Simulation summary

* Mn3FeV2F12 (Cmm2): r2SCAN+U calculated min. direct gap 2.03 eV
* Al2TeSe4 (I4/m): r2SCAN+rVV10 calculated min. direct gap 2.04 eV, calculated band gap in the presence of spin-orbit coupling 1.58 eV
* BaIrO5 (P-1): HSE06 calculated min. direct gap 1.53 eV
* CoInTiSe3 (P2_1/m): HSE06 calculated min. direct gap 1.02 eV
* CaB2Se6 (Cmce): HSE06 calculated min. direct gap 2.24 eV, calculated band gap in the presence of spin-orbit coupling 2.24 eV
* Pd3P2S8 (P-3m1), structure from r2SCAN with the rVV10 vdW correction: HSE06 with spin-orbit coupling calculated min. direct gap 2.78 eV
* Mn3PdF8 (R-3): HSE06 calculated min. direct gap 2.91 eV, calculated density 4.78 g/cc
* BaAl4O7 (C2/c): r2SCAN calculated min. direct gap 4.35 eV
* Na7CuTa4Sb4O24 (P-4): HSE06 calculated min. direct gap 1.99 eV, calculated band gap in the presence of spin-orbit coupling 1.92 eV
* TaCu3Po4 (P-43m): r2SCANh calculated min. direct gap 2.09 eV, calculated band gap in the presence of spin-orbit coupling 1.24 eV, calculated density 8.81 g/cc, E_hull (compound itself excluded from the hull) -67 meV per atom
* RbHg5Br11 (C2/m): HSE06 calculated min. direct gap 3.36 eV, calculated band gap in the presence of spin-orbit coupling 3.10 eV, calculated Eg^dir (with SOC) 3.29 eV
* CsPb2PuBr8 (P2/m): HSE06 calculated min. direct gap 3.34 eV
* Sr3Ga2O6 (I4/mmm): HSE06 calculated min. direct gap 3.59 eV, calculated band gap in the presence of spin-orbit coupling 2.86 eV, calculated density 5.54 g/cc, E_hull (compound itself excluded from the hull) 40 meV per atom
* CsRbTl2Te2 (P-3m1): HSE06 calculated min. direct gap 2.26 eV, calculated band gap in the presence of spin-orbit coupling 1.44 eV, calculated Eg^dir (with SOC) 1.62 eV
* Rb2PtF8 (C2/m): HSE06 calculated min. direct gap 1.64 eV
* ZnTiMo(PO4)3 (R3c): HSE06 calculated min. direct gap 1.51 eV